Compound & Symmetry & Case & Functional & Result \\
\hline
Ca$_6$HfO$_8$ & Fm-3m, #225 & (210) slab, outermost layer O, subsurface Ca$_4$O$_2$ and, on the other side, outermost layer O, subsurface Ca$_2$HfO$_2$ & DFT-r2SCAN & mean surface excess energy per unit area 1.32 J m⁻²; occupied surface-state level above the bulk VBM 0.79 eV; energy of the lowest unoccupied surface state below the CBM 0.87 eV; tensile surface stress averaged over both faces and all in-plane directions 0.3 N/m \\
MnFeGa & I4mm, #107 & (001) slab, outermost layer Ga, subsurface Fe and, on the other side, outermost layer Mn, subsurface Fe & DFT-r2SCAN & mean surface excess energy per unit area 1.41 J m⁻²; tensile surface stress averaged over both faces and all in-plane directions 1.6 N/m \\
Y$_3$Mg$_3$AgAu$_2$ & P-62m, #189 & (11-21) slab, outermost layer 2 Au, subsurface 2 Y and, on the other side, outermost layer MgAg, subsurface Y & DFT-r2SCAN & mean surface excess energy per unit area 1.07 J m⁻²; tensile surface stress averaged over both faces and all in-plane directions 0.5 N/m \\
Sc$_4$PdAgZn$_2$ & R-3m, #166 & (10-11) slab, outermost layer Ag, subsurface Sc and, on the other side, outermost layer Sc, subsurface Zn, Sc and Pd & DFT-r2SCAN & mean surface excess energy per unit area 1.55 J m⁻²; tensile surface stress averaged over both faces and all in-plane directions 1.1 N/m \\
SrHgPb & P63mc & (10-12) surface, ending in half a plane of Hg over Pb and 2 Sr and, on the other side, ending in half a plane of Hg over Pb & DFT-r2SCAN & mean surface excess energy per unit area 0.59 J m⁻²; tensile surface stress averaged over both faces and all in-plane directions 0.6 N/m \\
EuRu2Ge2 & I4/mmm & (001) surface, ending in Eu over Ge and, on the other side, ending in Ge over 2 Ru & DFT-r2SCAN & mean surface excess energy per unit area 1.21 J m⁻²; tensile surface stress averaged over both faces and all in-plane directions 0.0 N/m \\
Ag2CdSnS4 & I-42m & (103) surface, ending in S over Sn and, on the other side, ending in Ag over S & r2SCAN+rVV10 & mean surface excess energy per unit area 0.57 J m⁻²; tensile surface stress averaged over both faces and all in-plane directions 0.3 N/m \\
BaPd$_2$SnBi & P2$_1$/m, #11 & (001) slab, outermost layer Pd, subsurface 2 Bi and, on the other side, outermost layer Ba, subsurface Sn & r2SCAN+rVV10 & mean surface excess energy per unit area 1.04 J m⁻²; tensile surface stress averaged over both faces and all in-plane directions 0.1 N/m \\
FeNiP$_6$ & C2/m, #12 & (001) slab, outermost layer a half-occupied layer of P, subsurface 2 P & DFT-r2SCAN & mean surface excess energy per unit area 1.59 J m⁻²; tensile surface stress averaged over both faces and all in-plane directions 0.4 N/m \\
SrPt$_4$Ag & F-43m, #216 & (110) slab, outermost layer 2 Pt, subsurface SrPt$_2$Ag and, on the other side, outermost layer SrPt$_2$Ag, subsurface 2 Pt & DFT-r2SCAN & mean surface excess energy per unit area 1.44 J m⁻²; tensile surface stress averaged over both faces and all in-plane directions 1.6 N/m \\
Ho2CuGe6 & Amm2 & (011) surface, ending in half a plane of Ge over Ge and Ge and, on the other side, ending in half a plane of Ge over Ho, Ge and Ge & DFT-r2SCAN & mean surface excess energy per unit area 0.93 J m⁻²; tensile surface stress averaged over both faces and all in-plane directions 1.1 N/m \\
Hf$_2$TiIr$_2$In$_3$ & Amm2, #38 & (031) slab, outermost layer Ir, subsurface Ir and Hf and, on the other side, outermost layer 2 In, subsurface In & DFT-r2SCAN & mean surface excess energy per unit area 1.71 J m⁻²; tensile surface stress averaged over both faces and all in-plane directions 2.2 N/m \\
LaNiPdSi$_2$ & I-4m2, #119 & (001) slab, outermost layer La, subsurface Si and, on the other side, outermost layer Si, subsurface NiPd & DFT-r2SCAN & mean surface excess energy per unit area 1.49 J m⁻²; tensile surface stress averaged over both faces and all in-plane directions 0.8 N/m \\
Ag2ZnAlF7 & Imma & (011) surface, ending in 2 F over F and, on the other side, ending in F over F and 2 F & DFT-r2SCAN & mean surface excess energy per unit area 0.53 J m⁻²; energy of the lowest unoccupied surface state below the CBM 0.20 eV; tensile surface stress averaged over both faces and all in-plane directions 1.6 N/m \\
InTe$_5$ & Cm, #8 & (001) slab, outermost layer Te, subsurface Te, Te and Te and, on the other side, outermost layer Te, subsurface In, Te and Te & r2SCAN+rVV10 & mean surface excess energy per unit area 0.33 J m⁻²; tensile surface stress averaged over both faces and all in-plane directions 0.8 N/m \\
ScZrTi$_2$As$_2$ & I4mm, #107 & (103) slab, outermost layer As, subsurface Zr and, on the other side, outermost layer Ti, subsurface As and Sc & DFT-r2SCAN & mean surface excess energy per unit area 1.83 J m⁻²; tensile surface stress averaged over both faces and all in-plane directions 1.5 N/m \\